DFT results

With r2SCAN+D3(BJ)-ATM, we obtain for Cs2ScInTe4 (C2, no. 5) a conventional cell volume of 697.7 Å³ and a number of atoms in the cell of 16.
Calculations on Zn7SSe6 (Imm2, no. 44) with Stillinger-Weber (force field) yield a unit cell volume of 626.5 Å³, a number of formula units Z of 2 and a volume per atom of 22.38 Å³.
Calculations on Ti3NiRh2 (P4/mmm, no. 123) with PET-OMat-S (machine-learned potential) yield a unit-cell volume (Z = 1) of 86.95 Å³ and a volume per atom of 14.49 Å³.
Calculations on K2AgIrH6 (P-3m1, no. 164) with rev-vdW-DF2 yield a conventional cell volume of 150.1 Å³ and a number of atoms in the cell of 10.
Calculations on Sr4Pd3Sn (Pmm2, no. 25) with PBEsol yield a volume of the unit cell (Z = 1) of 228.5 Å³.
Calculations on Co5PtAl2 (Amm2) with SevenNet-l3i5 (machine-learned potential) yield a conventional cell volume (16 atoms) of 192.9 Å³.
With rVV10, we obtain for In3GaTe2S2 (Cm) a volume of the unit cell of 505.1 Å³, a number of formula units Z of 2 and a volume per atom of 31.57 Å³.
Calculations on Tl2Sn3S6 (C2/m, no. 12) with r2SCAN+rVV10 yield a unit-cell volume (22 atoms) of 565.6 Å³ and a volume per atom of 25.71 Å³.
With r2SCAN, we obtain for Y2MnNi (Pmc21, no. 26) a conventional cell volume (Z = 2) of 177.8 Å³.
Calculations on CrCo4 (I4/m, no. 87) with PET-OMat-S (machine-learned potential) yield a volume of the unit cell of 108.7 Å³, a number of formula units Z of 2 and a volume per atom of 10.87 Å³.
With MACE-MPA-0+D3(BJ) (machine-learned potential), we obtain for yttrium tantalate (YTaO4) (I-4m2, no. 119) a unit-cell volume of 179.6 Å³ and a number of atoms in the cell of 12.
With MACE-MPA-0 (machine-learned potential), we obtain for YLuNb2O8 (P1, no. 1) a conventional cell volume of 147.1 Å³ and a number of formula units Z of 1.